When Ag2B2SeTe3 (C2, No. 5) is calculated with r²SCAN (remark: doubtful: the cell and its end members may not have kept one structure), the energy of mixing ΔE_mix (reference states: AgBSe2 and AgBTe2, both in space group I-42d) is 9.658 meV atom⁻¹.